Simulation summary

| Crystal | Space group | Functional | Result |
|---|---|---|---|
| Pt3B2 | R32 | r²SCAN | theoretical density 15.87 g/cm³; formation energy with respect to competing phases 102 meV atom⁻¹; cohesive energy 6.04 eV atom⁻¹; density of states at the Fermi energy 0.18 per eV per atom |
| (SCl2)(POCl3) | P21/m | r²SCAN+D4 | theoretical density 1.89 g/cm³; formation energy with respect to competing phases 62 meV atom⁻¹ |
| NaRhF4 | Cmmm | r²SCAN+rVV10 | theoretical density 4.33 g/cm³; cohesive energy 3.97 eV atom⁻¹ |
| WTa2H3 | Cccm, No. 66 | r²SCAN | theoretical density 15.38 g/cm³; formation energy with respect to competing phases 149 meV atom⁻¹; cohesive energy 5.15 eV atom⁻¹; density of states at the Fermi energy 0.36 per eV per atom |